We ran r2SCAN meta-GGA on TbRu₃B₂ (No. 191) and found that its electrons per atom (filled shells, Tb 5d) is 2.0, its band centre from the Fermi level (filled shells, Tb 5d) is -2.40 eV, its electrons per atom (filled shells, Ru 4d) is 7.2, its band centre from the Fermi level (filled shells, Ru 4d) is -2.62 eV, its electrons per atom (filled shells, B 2p) is 2.4 and its band centre from the Fermi level (filled shells, B 2p) is -3.86 eV.
We ran HSE06 hybrid DFT on a Si vacancy (V<sub>Si</sub>) in SrSi<sub>7</sub>N<sub>10</sub> (Pc, #7) (2a site at (0.84, 0.4, 0.59)) and found that its transition level above valence band (-3/-4) is 3.11 eV and its transition level below conduction band (-3/-4) is 2.21 eV.
When GaAl<sub>2</sub>(PO<sub>4</sub>)<sub>3</sub> (C2, #5) is calculated with r2SCAN meta-GGA, the largest longitudinal e is 0.21 C/m², the largest longitudinal d is 4.1 pC/N, the largest shear d is 8.3 pC/N, the size of hydrostatic d is 0.0 pC/N, the largest longitudinal g is 90.4 mV m/N and the largest thickness coupling k2 is 1.5 %.
When ZrSiTe<sub>4</sub> (Cmc2<sub>1</sub>, #36) is calculated with r²SCAN+rVV10, the lattice thermal conductivity in its best direction at 300 K by the Boltzmann equation in r2SCAN is 8.66 W/(m K).
When Hf<sub>2</sub>ZrCo (P4/mmm, #123) is calculated with r2SCAN meta-GGA, the states at the Fermi level per eV per atom of its element (Hf 5d) is 0.74, the states at the Fermi level per eV per atom of its element (Zr 4d) is 0.94 and the states at the Fermi level per eV per atom of its element (Co 3d) is 0.29.
We ran LAK on rock-salt scandium monoselenide (Fm-3m, #225) (ε<sub>biax</sub> = +1% in the (001) plane) and found that its density of states within about 0.2 eV of the Fermi level is 0.649 states/eV per atom, its mean Fermi velocity is 6.281 10⁵ m/s, its energy relative to the unstrained cell is 2.257 meV/atom and its mean in-plane stress, positive in tension is 2.127 GPa.
We ran r²SCAN+rVV10 on Hg<sub>5</sub>O<sub>4</sub>Cl<sub>2</sub> (Ibam, #72) and found that its energy of formation is -0.57 eV per atom.
When a Cd antisite on the Hg site (Cd<sub>Hg</sub>) in HgCdTe<sub>2</sub> (P-4m2, #115) (under the most favorable growth conditions for the defect) is calculated with r²SCAN+rVV10 with HSE06 band edges, the formation energy with Fermi level in mid gap is -0.01 eV.
We ran PET-OMAD-S+D3(BJ) (machine-learned potential) on CsBaSb (P6<sub>3</sub>/mmc, #194) and found that its volume is 37.9 Å³ per atom.
When electrons in SrZn<sub>2</sub>O<sub>3</sub> (Immm, #71) is calculated with r²SCAN with spin–orbit coupling, the highest power factor over relaxation time (300 K) is 2.3 ×10¹⁰ W/(m K² s), the highest power factor over relaxation time (600 K) is 6.2 ×10¹⁰ W/(m K² s) and the highest power factor over relaxation time (900 K) is 11 ×10¹⁰ W/(m K² s).
We ran r2SCAN meta-GGA on Ba<sub>3</sub>Sc<sub>2</sub>H<sub>2</sub>O<sub>5</sub> (I4/mmm, #139) and found that its electrons per atom (filled shells, H 1s) is 1.6 and its band centre from the valence band top (filled shells, H 1s) is -0.98 eV.
We ran r²SCAN+rVV10 on Y<sub>6</sub>MnAs<sub>2</sub> (P-62m, #189) and found that its mean Bader charge (Y) is 1.19 e, its mean Bader charge (Mn) is -2.85 e and its mean Bader charge (As) is -2.14 e.